Calculated properties

| Formula | Symmetry | Method | Volume [Å³/atom] |
|---|---|---|---|
| monoclinic AuGeSe$_{3}$ | C2/m, no. 12 | r2SCAN+rVV10 | 26.2 |